DFT results

crystal  symmetry  functional  result
Ca3Al2TiO8  #4  r²SCAN  44 component of the elastic stiffness tensor in Voigt notation 95.6 GPa; 55 component of the elastic stiffness tensor in Voigt notation 104 GPa; 66 component of the elastic stiffness tensor in Voigt notation 71.7 GPa; 15 component of the elastic stiffness tensor in Voigt notation -1.5 GPa; 25 component of the elastic stiffness tensor in Voigt notation -0.2 GPa; 35 component of the elastic stiffness tensor in Voigt notation 1.3 GPa
Ba3LaYS6  #167  r²SCAN+rVV10  11 component of the elastic stiffness tensor in Voigt notation 82.5 GPa; 12 component of the elastic stiffness tensor in Voigt notation 32.6 GPa; 13 component of the elastic stiffness tensor in Voigt notation 27.7 GPa; 33 component of the elastic stiffness tensor in Voigt notation 117 GPa; 44 component of the elastic stiffness tensor in Voigt notation 31.2 GPa; 14 component of the elastic stiffness tensor in Voigt notation 3.8 GPa